Computed values

compound; symmetry; case; theory; result
ordered ZnSnAs1.5Sb0.5; C2; -; HISS; "computed direct band gap 0.869 eV; direction-averaged hole mass mh (harmonic mean) 0.113 m_0"
Ga3Al2NP4; Cm; (010) surface, 7.5 Å film; DFT (LDA); computed direct band gap 1.537 eV
InAl5N6; P3m1; -; TPSSh; computed direct band gap 2.144 eV
ordered NaGaSTe0.5Se0.5; Pm; on the lattice of In2Ga2S2TeSe; PBEsol+D3(BJ); computed direct band gap 0.727 eV